r2SCAN+rVV10 predicts that Rb3GdAs2S8 (C2/c) has a ΘCW of 1.5 K.
r2SCAN meta-GGA predicts that Cr23C6-type Co23B6 (at 600 K) has a cubic force at classical thermal amplitudes (% of harmonic) of 23, a percent 4-phonon contribution to τ⁻¹ of heat-carrying phonons of 9 and a coherences' conductivity κC as a percentage of total lattice thermal conductivity of 15.
r2SCAN meta-GGA predicts that Sr2Pd6AlAs (R-3m, rhombohedral) has a calculated band-gap energy of 0.00 eV.
Experimentally, Cr2O3 (R-3c) has an ordered moment of 2.8 μB (for Cr, 4.2 K). BEEF-vdW predicts that α-chromia has a spin moment per Cr atom of 2.33 μ_B.
r2SCAN meta-GGA gives Y3ScO6 (R-3, rhombohedral) a hole effective mass in the ab plane of 4.9 mₑ and a hole mass parallel to the c-axis of 9.7 mₑ.
r2SCAN meta-GGA gives Hf2Zr4C3S3 (C2/c, monoclinic) a formation energy of -1.53 eV atom⁻¹.
r2SCAN meta-GGA predicts that Zr8C3ON4 (R-3m, rhombohedral) has an imaginary part of the interband dielectric function at 3 eV of 3.5 and an imaginary part of the interband dielectric function at 5 eV of 7.1.
r2SCAN meta-GGA predicts that ordered Sr0.75Ca0.25Br2 (R-3m, rhombohedral) has an Eg (r2SCAN, no SOC) of 4.92 eV.
r2SCAN+rVV10 gives C16H20N2O8 (P-1, triclinic) an average QTAIM charge of C of 0.35 e, an average QTAIM charge of H of 0.30 e, an average QTAIM charge of O of -1.21 e and an average QTAIM charge of N of -0.87 e.
r2SCAN+rVV10 predicts that PtSnF6 (C2/m) (at 300 K) has a phonon frequency at which cumulative κ_lat reaches 50% of the total of 41 cm-1 and a phonon frequency at which cumulative κ_lat reaches 90% of the total of 178 cm-1.
r2SCAN meta-GGA gives barium hexafluoropalladate (R-3, rhombohedral) a m*_DOS (electrons) of 8.2 mₑ, an effective density of states in the conduction band at 300 K of 5.9e+20 cm^-3, a gap to the next-higher conduction band of 0.14 eV, a hole effective mass mh* of 5.0 mₑ, a hole density-of-states effective mass of 12 mₑ and an effective density of states in the valence band at 300 K of 1.1e+21 cm^-3.
r2SCAN meta-GGA gives Sr2MgWN4 (Pmmn) an energy above the convex hull of 40 meV per atom, an E_coh per atom of 5.16 eV atom⁻¹, a mass density of 5.61 g/cm³ and a formation energy with SOC of -1.102 eV atom⁻¹.